crystal; symmetry; case; functional; remark; result
LiAlB14; Imma, no. 74; hole carriers; r2SCAN + spin-orbit coupling; -; "maximum power factor divided by relaxation time at 300 K 12 ×10¹⁰ W/(m K² s); maximum power factor divided by relaxation time at 600 K 32 ×10¹⁰ W/(m K² s); maximum power factor divided by relaxation time at 900 K 47 ×10¹⁰ W/(m K² s)"
Cu2HgSnSe3S; Cm; electrons; r2SCAN + spin-orbit coupling; The undoped crystal's own electrons and holes change the coefficient by 10 μV/K or more up to 10¹⁸ per cm³ at 300 K, up to 10¹⁹ at 600 K and up to 10²⁰ at 900 K, and the second set's often at heavier doping and lower temperature too. Those values hang on the gap, and on giving electrons and holes the same relaxation time. r2SCAN can close a real gap. HSE06 gives these bands a gap of 0.40 eV; "maximum power factor divided by relaxation time at 300 K 3.3 ×10¹⁰ W/(m K² s); maximum power factor divided by relaxation time at 600 K 12 ×10¹⁰ W/(m K² s); maximum power factor divided by relaxation time at 900 K 22 ×10¹⁰ W/(m K² s)"
Ti2Sn3O10; Cmm2, no. 35; hole carriers; r2SCAN + spin-orbit coupling; -; "maximum power factor divided by relaxation time at 300 K 3.6 ×10¹⁰ W/(m K² s); maximum power factor divided by relaxation time at 600 K 8.6 ×10¹⁰ W/(m K² s); maximum power factor divided by relaxation time at 900 K 15 ×10¹⁰ W/(m K² s)"
Ca4Bi2O; I4/mmm; electrons; r2SCAN + spin-orbit coupling; The undoped crystal's own electrons and holes change the coefficient by 10 μV/K or more up to 10¹⁸ per cm³ at 900 K, and the second set's often at heavier doping and lower temperature too. Those values hang on the gap, and on giving electrons and holes the same relaxation time. r2SCAN usually makes a gap too narrow. HSE06 gives these bands a gap of 0.87 eV; "maximum power factor divided by relaxation time at 300 K 3.7 ×10¹⁰ W/(m K² s); maximum power factor divided by relaxation time at 600 K 14 ×10¹⁰ W/(m K² s); maximum power factor divided by relaxation time at 900 K 28 ×10¹⁰ W/(m K² s)"
Rh6Sn5B2; P-62m, no. 189; hole carriers; HSE06 + spin-orbit coupling; -; "maximum power factor divided by relaxation time at 300 K 1.2 ×10¹⁰ W/(m K² s); maximum power factor divided by relaxation time at 600 K 1.9 ×10¹⁰ W/(m K² s); maximum power factor divided by relaxation time at 900 K 1.6 ×10¹⁰ W/(m K² s)"
BeSiSb2; I-42d, no. 122; electrons in the conduction band; r2SCAN + spin-orbit coupling; The undoped crystal's own electrons and holes change the coefficient by 10 μV/K or more up to 10¹⁸ per cm³ at 600 K and up to 10¹⁹ at 900 K, and the second set's often at heavier doping and lower temperature too. Those values, of which some even have their sign reversed, hang on the gap, and on giving electrons and holes the same relaxation time. r2SCAN usually makes a gap too narrow. HSE06 gives these bands a gap of 0.73 eV; "maximum power factor divided by relaxation time at 300 K 6.0 ×10¹⁰ W/(m K² s); maximum power factor divided by relaxation time at 600 K 25 ×10¹⁰ W/(m K² s); maximum power factor divided by relaxation time at 900 K 57 ×10¹⁰ W/(m K² s)"
weberite-type Ag2MgInF7; -; hole carriers; r2SCAN + spin-orbit coupling; The holes are so heavy that they may hop rather than move in bands, which the calculation assumes; "maximum power factor divided by relaxation time at 300 K 3.3 ×10¹⁰ W/(m K² s); maximum power factor divided by relaxation time at 600 K 3.1 ×10¹⁰ W/(m K² s); maximum power factor divided by relaxation time at 900 K 3.2 ×10¹⁰ W/(m K² s)"
Li3CuO3; P42/mnm, no. 136; electrons in the conduction band; HSE06 + spin-orbit coupling; -; "maximum power factor divided by relaxation time at 300 K 12 ×10¹⁰ W/(m K² s); maximum power factor divided by relaxation time at 600 K 21 ×10¹⁰ W/(m K² s); maximum power factor divided by relaxation time at 900 K 22 ×10¹⁰ W/(m K² s)"
ErCuPb; P63mc, no. 186; electrons in the conduction band; HSE; -; "maximum power factor divided by relaxation time at 300 K 1.5 ×10¹⁰ W/(m K² s); maximum power factor divided by relaxation time at 600 K 5.8 ×10¹⁰ W/(m K² s); maximum power factor divided by relaxation time at 900 K 12 ×10¹⁰ W/(m K² s)"
MoO2F2; Pmc21, no. 26; electrons in the conduction band; HSE06 + spin-orbit coupling; -; "maximum power factor divided by relaxation time at 300 K 12 ×10¹⁰ W/(m K² s); maximum power factor divided by relaxation time at 600 K 24 ×10¹⁰ W/(m K² s); maximum power factor divided by relaxation time at 900 K 34 ×10¹⁰ W/(m K² s)"
CsTaB2O6; Pmn21, no. 31; electrons in the conduction band; HSE06 + spin-orbit coupling; -; maximum S²σ/τ at 300 K for abs(S) ≥ 100 μV/K 5.1 ×10¹⁰ W/(m K² s)
GaAl2N3; Cm, no. 8; electrons in the conduction band; HSE06 + spin-orbit coupling; -; "maximum power factor divided by relaxation time at 300 K 2.2 ×10¹⁰ W/(m K² s); maximum power factor divided by relaxation time at 600 K 6.0 ×10¹⁰ W/(m K² s); maximum power factor divided by relaxation time at 900 K 11 ×10¹⁰ W/(m K² s)"